Simulation summary

According to r²SCAN+rVV10, CuBa2Si3 (P6/mmm, No. 191) has a unit cell volume of 298.4 Å³ and a number of formula units Z of 2. At the r²SCAN+D3 level, Au2Ho (I4/mmm, No. 139) shows a cell volume of 120.4 Å³ and a number of formula units Z of 2.